Compound, Symmetry, System, Method, Result
ordered Sn0.25Si0.75O2, "C2/m, No. 12", -, DFT (PBEsol), lowest optical phonon at the zone centre (negative if imaginary) 173.1 cm⁻¹; mean linear thermal expansion coefficient at 300 K 4.639 10⁻⁶/K; mean Grüneisen parameter at 300 K 1.223; heat capacity at constant pressure at 300 K 47.13 J/(mol K); entropy at 298.15 K 33.30 J/(mol K)
ordered Sn0.2Ge0.1Si0.7, "Imm2, No. 44", -, PET-OMAD-S (machine-learned potential), lowest optical phonon at the zone centre (negative if imaginary) 49.95 cm⁻¹; mean linear thermal expansion coefficient at 300 K 2.419 10⁻⁶/K; mean Grüneisen parameter at 300 K 0.336; heat capacity at constant pressure at 300 K 21.47 J/(mol K); entropy at 298.15 K 27.51 J/(mol K)
MoAs2, "C2/m, No. 12", at 20 GPa, r2SCAN meta-GGA, lowest optical phonon at the zone centre (negative if imaginary) 159.3 cm⁻¹; mean linear thermal expansion coefficient at 300 K 4.743 10⁻⁶/K; mean Grüneisen parameter at 300 K 1.363; heat capacity at constant pressure at 300 K 68.43 J/(mol K); entropy at 298.15 K 77.16 J/(mol K)
InAlPAs, "R3m, No. 160", -, DFT (PBEsol), lowest optical phonon at the zone centre (negative if imaginary) 59.80 cm⁻¹; mean linear thermal expansion coefficient at 300 K 4.491 10⁻⁶/K; mean Grüneisen parameter at 300 K 0.606; heat capacity at constant pressure at 300 K 89.52 J/(mol K); entropy at 298.15 K 118.80 J/(mol K)
Ag2GaBS4, "I-4, No. 82", -, DFT (PBEsol), lowest optical phonon at the zone centre (negative if imaginary) 31.42 cm⁻¹; mean electronic relative permittivity 7.771; mean linear thermal expansion coefficient at 300 K 6.396 10⁻⁶/K; mean Grüneisen parameter at 300 K 0.843; heat capacity at constant pressure at 300 K 171.68 J/(mol K); entropy at 298.15 K 236.24 J/(mol K)
Al3PAs2, Imm2, -, PET-OMAD-S (machine-learned potential), lowest optical phonon at the zone centre (negative if imaginary) 86.90 cm⁻¹; mean linear thermal expansion coefficient at 300 K 3.497 10⁻⁶/K; mean Grüneisen parameter at 300 K 0.466; heat capacity at constant pressure at 300 K 130.38 J/(mol K); entropy at 298.15 K 156.66 J/(mol K)
HfPd2Cu, "P4/mmm, No. 123", -, PET-OMAD-S (machine-learned potential), lowest optical phonon at the zone centre (negative if imaginary) 113.2 cm⁻¹; mean linear thermal expansion coefficient at 300 K 14.17 10⁻⁶/K; mean Grüneisen parameter at 300 K 2.578; heat capacity at constant pressure at 300 K 99.40 J/(mol K); entropy at 298.15 K 150.84 J/(mol K)
Nb2VMo, F-43m, -, r2SCAN meta-GGA, lowest optical phonon at the zone centre (negative if imaginary) 193.9 cm⁻¹; mean linear thermal expansion coefficient at 300 K 7.285 10⁻⁶/K; mean Grüneisen parameter at 300 K 1.764; heat capacity at constant pressure at 300 K 97.76 J/(mol K); entropy at 298.15 K 125.96 J/(mol K)